DFT results

| compound | space group | case | theory | remark | formation energy [eV/atom] | experiment |
|---|---|---|---|---|---|---|
| Cr3Si | Pm-3n | - | BEEF-vdW, with its ensemble's spread | - | -0.32 | formation enthalpy = -30 kcal/mol (298 K) |
| Cd7S4Te3 | Imm2 | - | GGA-PBEsol | - | -0.50 | - |
| PdTe2 | P-3m1 | - | HSE06 hybrid DFT | - | -0.39 | formation enthalpy = -75.75 kJ/mol (298.15 K, solution calorimetry) |
| AlB3N4 | R3m | - | OFR2 | doubtful: it includes the strain energy of another functional's geometry | -1.11 | - |
| paraelectric hexagonal YGaO3 | - | - | r2SCAN meta-GGA | - | -2.98 | - |
| C-type Ho2O3 | - | - | r2SCAN meta-GGA | - | -3.94 | formation enthalpy = -1882 kJ/mol, or -3.9011 eV/atom (298 K) |
| NpO2Cl | P21/m | - | r²SCAN+rVV10 | - | -2.87 | - |
| Rh4AgCu | Amm2 | - | r²SCAN+rVV10 | doubtful: it includes the strain energy of another functional's geometry | 0.23 | - |
| Ba4PtSeBr2 | P2/m | - | r²SCAN+rVV10 | - | -1.78 | - |
| YMnB | P4/nmm | - | r²SCAN+rVV10 | - | -0.33 | - |
| L12 HfIr3 | - | - | HSE06 hybrid DFT | - | -0.93 | - |
| SnSbSe2Br | P21/m | - | r²SCAN+rVV10 | - | -0.44 | - |
| TmNi4Au | F-43m | - | r2SCAN meta-GGA | - | -0.40 | - |
| Nb2Ti2MoWCo2 | P4mm | 1 + 1 superlattice | PET-OMat-S (machine-learned potential) | - | -0.12 | - |
| Ni3Co4Al | P4/mmm | - | DFT-LDA | doubtful: it includes the strain energy of another functional's geometry | -0.11 | - |
| MgAgP | P4/nmm | - | DFT-LDA | - | -0.32 | - |
| ZnMnGa4S8 | P-4 | - | r2SCAN meta-GGA | - | -0.90 | - |
| MnNi5 | Cmmm | - | revTPSS | - | -0.08 | - |
| Zr6AlTe2 | P-62m | - | r2SCAN meta-GGA | - | -0.63 | - |
| TaWGe | P4/nmm | - | GGA-PBEsol | - | -0.07 | - |
| InScGaAl2N5 | Cm | - | HSE06 hybrid DFT | - | -0.98 | - |
| PbZrO3 | R-3 | - | r2SCAN meta-GGA | - | -2.68 | - |
| Ag2SiTe3 | Cmc21 | - | PET-OMat-S (machine-learned potential) | - | -0.08 | - |
| Ge2Te3 | P-1 | - | r2SCAN meta-GGA | - | -0.04 | - |
| (H3O)2TeCl6 | R-3 | - | r2SCAN meta-GGA | - | -0.85 | - |
| BaAl2S4 | I422 | - | RPA@r²SCAN | - | -1.86 | - |
| LaLuV2O8 | P2/c | (2+2) SL | r2SCAN meta-GGA | - | -3.30 | - |
| LiPdGaF6 | P-31c | - | r2SCAN meta-GGA | - | -2.48 | - |
| AgIn2PSe2 | I-4m2 | - | PET-OMat-S (machine-learned potential) | - | -0.36 | - |
| CsNa2Y2(BO3)(PO4)2 | Cmcm | - | r2SCAN meta-GGA | - | -2.96 | - |
| CsCl-type TiIr | - | - | GGA-PBEsol | - | -0.76 | - |
| Ra3Mn2RuO9 | R3m | - | r²SCAN+U | - | -2.32 | - |